Calculated properties

[r²SCAN] Ruddlesden–Popper Sr3Ti2O7 [I4/mmm], Br substituting for O (site 2 of 3), 1 in 14: calculated largest spacing between adjacent energy levels near the Fermi level = 2.718 eV, calculated HOMO-LUMO gap = 0.000 eV [experiment: undoped Sr3Ti2O7 (layered perovskite, I4/mmm): band gap 3.2 eV]
[r²SCAN] LiV4TlC42S8 [P1]: bulk elastic modulus = 88 GPa
[r²SCAN + SOC] MgBe2Se3 [#9], positive charge carriers (holes): absolute Seebeck coefficient S(T = 600 K) at doping level N = 1e+18 cm⁻³ = 632 μV K⁻¹, absolute Seebeck coefficient S(T = 600 K) at doping level N = 1e+19 cm⁻³ = 435 μV K⁻¹, absolute Seebeck coefficient S(T = 600 K) at doping level N = 1e+20 cm⁻³ = 248 μV K⁻¹, absolute Seebeck coefficient S(T = 600 K) at doping level N = 1e+21 cm⁻³ = 100 μV K⁻¹
[r²SCAN] Ba2PdPt4Ge3 [#115]: Drude plasma frequency = 3.94 eV, Fermi velocity vF (rms) = 4.91 ×10⁵ m/s, resistivity–mean free path product (ρλ) = 16.2 ×10⁻¹⁶ Ω m², smallest principal plasma frequency = 2.26 eV, ωp,max = 4.55 eV, product of resistivity and electron mean free path along the most favourable axis = 12.4 ×10⁻¹⁶ Ω m²
[r²SCAN] MgPd12Al3 [#123]: formation energy per atom = -0.57 eV/atom
[r²SCAN+U] SnV3O9 [#9]: opposite-spin valence band edge below the VBM = 2.40 eV, spin splitting between the conduction band edges = 0.30 eV
[r²SCAN+rVV10 shifted to the HSE06 gap] Na3PuCl8 [#3]: calculated energy difference ΔE (absorption onset minus band gap) = 0.18 eV, direct-transition absorption onset at α = 10 × 10⁴ cm⁻¹ = 2.99 eV, direct-transition absorption coefficient α(589 nm) = 0.00 per μm, ideal solar cell efficiency η (thickness L = 0.5 μm, direct absorption) = 7.1 %
[PBEsol] Zn4As2IBr [I-4], +1.6% biaxial strain in the (100) plane: min. optical phonon freq. at Γ (imag. as negative) = 36.32 1/cm
[r²SCAN] MnPtZn2 [#225]: Drude plasma frequency = 7.06 eV, Fermi velocity vF (rms) = 9.52 ×10⁵ m/s, resistivity–mean free path product (ρλ) = 9.87 ×10⁻¹⁶ Ω m², degree of transport spin polarisation = 47 %
[HSE06] MgMn3Te4 [P-4m2]: calculated energy gap = 2.97 eV
[HSE06 + SOC] Hg0.125Mg0.875Se/indium arsenide on CdS0.25Se0.75(110) (remark: this method failed a lab check: barrier for electrons): electron barrier from the first layer into the second layer = -0.789 eV
[rev-vdW-DF2] WPt2Ni [#139], on the lattice of TaPt2Ni: magnetization M = 0.00 Bohr magnetons per atom
[r²SCAN] W2Cr3Fe [#166]: CIELAB lightness L* = 82, CIELAB a* (+ red, − green) = 0.00, CIE 1976 b* coordinate = 2, chroma (C*ab) = 2
[r²SCAN] orthorhombic LaYO3(001) slab [#62], terminated by 2 O, with O beneath: filled surface-state position with respect to the VB maximum = 0.26 eV, depth of empty surface states below the conduction band minimum = 0.98 eV, tensile surface stress τ averaged over in-plane directions = 2.0 N/m
[r²SCAN + SOC] Li2MgBr4 [#65], positive charge carriers (holes): absolute Seebeck coefficient S(T = 300 K) at doping level N = 1e+18 cm⁻³ = 655 μV K⁻¹, absolute Seebeck coefficient S(T = 300 K) at doping level N = 1e+19 cm⁻³ = 457 μV K⁻¹, absolute Seebeck coefficient S(T = 300 K) at doping level N = 1e+20 cm⁻³ = 265 μV K⁻¹, absolute Seebeck coefficient S(T = 300 K) at doping level N = 1e+21 cm⁻³ = 102 μV K⁻¹
[PET-OMat-S+D3(BJ) (machine-learned potential)] low cristobalite (SiO2), point defect Zn_{Si}, 1 in 8: substitutional energy = 9.25 eV
[PBEsol] CdAl2O4 [#111]: min. optical phonon freq. at Γ (imag. as negative) = 110.2 1/cm, one-third of the trace of the high-frequency dielectric tensor = 3.323, Tr(κL)/3 at 300 K = 16.89 W/(m K), lattice thermal conductivity perpendicular to the c axis at 300 K = 20.36 W/(m K), κph ∥ c at 300 K = 9.960 W/(m K), κl,avg (300 K, no isotope scattering) = 17.17 W/(m K)
[r²SCAN] V3MnRu4 [R-3m]: volume dependence of the magnetic moment, ∂ln m/∂ln V = 0.51, K = 250 GPa
[r²SCAN + SOC] Hg2As3Br [#15], negative charge carriers (e⁻): absolute Seebeck coefficient S(T = 600 K) at doping level N = 1e+18 cm⁻³ = -572 μV K⁻¹, absolute Seebeck coefficient S(T = 600 K) at doping level N = 1e+19 cm⁻³ = -375 μV K⁻¹, absolute Seebeck coefficient S(T = 600 K) at doping level N = 1e+20 cm⁻³ = -191 μV K⁻¹, absolute Seebeck coefficient S(T = 600 K) at doping level N = 1e+21 cm⁻³ = -59 μV K⁻¹
[r²SCAN+rVV10 with HSE06 band edges] P-6m2 GaSe(0001) on P-3m1 Tm2O2S(0001), fit 2 (remark: 4f levels left out): hole barrier from the film into the substrate = 0.426 eV, electron barrier from the substrate into the film = -1.93 eV
[RPA+ on HSE06's orbitals] GaAs, Mn migration by the interstitial mechanism, zinc-blende, charge +1, unpaired electrons: 4: migration barrier in all three dimensions = 0.34 eV
[r²SCAN] HfCrGe [I4/mmm]: ε″ (interband, 0.5 eV) = 25, ε″ (interband, 0.75 eV) = 31, ε″ (interband, 1 eV) = 29, ε″ (interband, 1.25 eV) = 30, ε″ (interband, 1.5 eV) = 24, ε″ (interband, 2 eV) = 20
[r²SCAN+rVV10] Sc4Ge4NO2F27 [Pm]: volumetric mass density = 2.98 g cm⁻³, E_hull (compound itself excluded from the hull) = 108 meV atom⁻¹, E_coh per atom = 4.85 eV/atom
[r²SCAN + SOC] HgP2 [#33], negative charge carriers (e⁻): absolute Seebeck coefficient S(T = 900 K) at doping level N = 1e+18 cm⁻³ = -724 μV K⁻¹, absolute Seebeck coefficient S(T = 900 K) at doping level N = 1e+19 cm⁻³ = -528 μV K⁻¹, absolute Seebeck coefficient S(T = 900 K) at doping level N = 1e+20 cm⁻³ = -332 μV K⁻¹, absolute Seebeck coefficient S(T = 900 K) at doping level N = 1e+21 cm⁻³ = -155 μV K⁻¹
[HSE06] monoclinic HfO2, nearest-neighbor Zr_{Hf}–Li_{i} pair (remark: some electrons of Zr_Hf–Li_i(0) may be the host's own): defect magnetic moment μ in the q = 0 state = 1 μ_B
[rVV10] C3H7NO2Se [#19], on the lattice of C3H7NO2S (remark: doubtful): hole conductivity effective mass (directional harmonic mean) = 6.329 m₀
[r²SCAN+rVV10 with HSE06 band edges] titanium dioxide (112) (I4_1/amd)/Bi2Al4O9(010) heterojunction: hole barrier from the film into the substrate = -1.37 eV, electron barrier from the substrate into the film = -1.64 eV
[r²SCAN] Na2Cr2SiSe6 [#12]: Cr quadrupolar coupling magnitude = 2.27 MHz, max. NQR freq. (Cr) = 1.17 MHz, EFG tensor eigenvalue Vzz for Si = -1.08 ×10²¹ V/m², silicon electric field gradient (EFG) asymmetry parameter = 0.07
[r²SCAN] TlTm3V4O16 [#115]: formation energy per atom = -2.93 eV/atom
[r²SCAN] Zr4SiC3(10-12) slab [#194]: workfunction = 3.40 eV
[r²SCAN + SOC] polar orthorhombic ZrO2, negative charge carriers (e⁻): (S²σ/τ)_max at T = 300 K = 30 ×10¹⁰ W/(m K² s), (S²σ/τ)_max at T = 600 K = 52 ×10¹⁰ W/(m K² s), (S²σ/τ)_max at T = 900 K = 62 ×10¹⁰ W/(m K² s)
[SevenNet-l3i5 (machine-learned potential)] Yb2PdIr3 [#166]: formation energy per atom = -0.59 eV/atom